Computed values

With DFT-LDA, we obtain for caesium hexafluoroplatinate(IV) (No. 225) a volume of the conventional unit cell (36 atoms) of 649.8 Å³ and a volume per atom of 18.05 Å³. With HSE, we obtain for HfZrCN (No. 109) a volume of the conventional unit cell of 195.4 Å³ and a number of formula units Z of 4. With GGA-PBE, we obtain for Cu3Au-type La3In a volume of the conventional unit cell (4 atoms) of 131.0 Å³. Calculations on YbH4N2 (No. 141) with MACE-MPA-0 (machine-learned potential) yield a volume of the conventional unit cell of 274.5 Å³, a number of formula units Z of 4 and a volume per atom of 9.804 Å³. With r²SCAN, we obtain for RbTl(H2PO4)2 (No. 4) a volume of the conventional unit cell of 418.2 Å³ and a number of formula units Z of 2. With MACE-MPA-0 (machine-learned potential), we obtain for BaCdPt2O6 (No. 38) a volume of the conventional unit cell of 262.7 Å³ and a number of atoms in the cell of 20. With GGA-PBE, we obtain for WCrO6 (P4/n) a volume of the conventional unit cell (16 atoms) of 227.1 Å³. With PET-OMat-S (machine-learned potential), we obtain for Sr6TeS4Se (No. 12) a volume of the conventional unit cell of 722.3 Å³, a number of formula units Z of 2 and a volume per atom of 30.10 Å³. Calculations on Ga3Al5O12 (No. 2) with r2SCANh yield a volume of the conventional unit cell of 707.2 Å³, a number of formula units Z of 4 and a volume per atom of 8.840 Å³. With GGA-PBE, we obtain for CsCr3S3 (P63/m) a volume of the conventional unit cell of 307.2 Å³, a number of atoms in the cell of 14 and a volume per atom of 21.94 Å³. Calculations on Na2BeSiSe4 (No. 121) with r²SCAN yield a volume of the conventional unit cell of 343.4 Å³ and a number of formula units Z of 2. Calculations on Cu12Cd6Sn5MoTe18Se5Br (No. 1) with r2SCAN+rVV10 yield a volume of the conventional unit cell (48 atoms) of 1356 Å³. With optB88-vdW, we obtain for cubic strontium titanium oxide (No. 221) a volume of the conventional unit cell (Z = 1) of 60.88 Å³ and a volume per atom of 12.18 Å³. Calculations on La6RuSb2 (P-62m) with r2SCAN+rVV10 yield a volume of the conventional unit cell (Z = 1) of 277.2 Å³ and a volume per atom of 30.80 Å³. Calculations on SiS2 (P42/mnm) with r²SCAN yield a volume of the conventional unit cell of 106.5 Å³ and a number of formula units Z of 2. Calculations on CaCo3Cu5 (P3m1) with r²SCAN yield a volume of the conventional unit cell of 962.6 Å³ and a number of formula units Z of 8. With MACE-MPA-0 (machine-learned potential), we obtain for Hf2ZrTiO8 (No. 25) a volume of the conventional unit cell (12 atoms) of 133.9 Å³. Calculations on HfTaNb2W4 (C2/m) with r²SCAN yield a volume of the conventional unit cell of 274.2 Å³ and a number of formula units Z of 2. With r²SCAN, we obtain for Mn4AlN5 (No. 166) a volume of the conventional unit cell (hexagonal axes, 30 atoms) of 271.2 Å³. Calculations on Cs2CdNiF6 (No. 123) with PBE+U yield a volume of the conventional unit cell (Z = 1) of 171.6 Å³. With r²SCAN, we obtain for Mn2Co3Ir (No. 156) a volume of the conventional unit cell (6 atoms) of 74.76 Å³. Calculations on AuBiO2 (No. 194) with LDA+U yield a volume of the conventional unit cell (Z = 2) of 142.0 Å³. Calculations on RbTlSe (No. 160) with MACE-MPA-0 (machine-learned potential) yield a volume of the conventional unit cell (hexagonal axes) of 353.4 Å³ and a number of atoms in the cell of 9. Calculations on Ni6Au2Sn4BiSb (No. 1) with PET-OMat-S (machine-learned potential) yield a volume of the conventional unit cell of 252.1 Å³ and a number of formula units Z of 1. Calculations on Cs2LiSbF6 (No. 129) with r2SCAN+rVV10 yield a volume of the conventional unit cell (Z = 2) of 356.4 Å³. With r²SCAN, we obtain for cubic antiperovskite Mg3NP a volume of the conventional unit cell of 71.22 Å³ and a number of atoms in the cell of 5. With PET-MAD-S 1.6 (machine-learned potential), we obtain for W2MoSi6 (No. 21) a volume of the conventional unit cell of 238.8 Å³ and a number of atoms in the cell of 18. Calculations on Mg2CdZnTe4 (No. 5) with r²SCAN yield a volume of the conventional unit cell of 1047 Å³ and a number of formula units Z of 4. With r²SCAN, we obtain for GaAlB2As2P2 (No. 6) a volume of the conventional unit cell of 136.3 Å³ and a number of formula units Z of 1. With GGA-PBEsol, we obtain for MnFe2PtNi2 (No. 12) a volume of the conventional unit cell of 143.4 Å³, a number of formula units Z of 2 and a volume per atom of 11.95 Å³. Calculations on Li2TlSe2 (No. 139) with GGA-PBEsol yield a volume of the conventional unit cell of 211.7 Å³ and a number of formula units Z of 2. With r2SCAN+D4, we obtain for Sc(SCN)2Cl (C2/m) a volume of the conventional unit cell of 349.6 Å³, a number of formula units Z of 2 and a volume per atom of 21.85 Å³.